Ca2EuIrO6 [R-3], 151Eu Mössbauer spectrum
functional: r²SCAN
isomeric shift of Eu referred to EuF3: -0.3 mm/s

tetragonal EuPt2Si2 [#139], 151Eu Mössbauer spectroscopy
functional: r²SCAN
isomeric shift of Eu referred to EuF3: -7.6 mm/s
Eu quadrupole interaction eQV_zz: -5.06 mm/s
zz component of the Eu electric-field-gradient tensor in its principal axis system: -4.03 ×10²¹ V/m²
Eu-site field-gradient asymmetry parameter: 0.00

monoclinic KEuP4O12 [#14], 151Eu Mössbauer spectroscopy
functional: r²SCAN
isomeric shift of Eu referred to EuF3: 1.6 mm/s

triclinic C14H28Eu2N4O24 [#2], 151Eu Mössbauer spectroscopy
functional: r2SCAN+rVV10
isomeric shift of Eu referred to EuF3: 1.5 mm/s

monoclinic Eu2Fe2Ge2C [#12], 151Eu Mössbauer spectroscopy
functional: r²SCAN
isomeric shift of Eu referred to EuF3: -7.1 mm/s

cubic NaEuTl2 [#225], 151Eu Mössbauer spectroscopy
functional: r²SCAN
isomeric shift of Eu referred to EuF3: -8.6 mm/s
Eu quadrupole interaction eQV_zz: 0.69 mm/s
zz component of the Eu electric-field-gradient tensor in its principal axis system: 0.55 ×10²¹ V/m²
Eu-site field-gradient asymmetry parameter: 0.00